DFT results

With r2SCAN, we obtain for Nb3Rh2In3 (P-62m, hexagonal) an average QTAIM atomic volume of Nb of 15.3 Å^3, an average QTAIM atomic volume of Rh of 19.0 Å^3 and an average QTAIM atomic volume of In of 20.6 Å^3.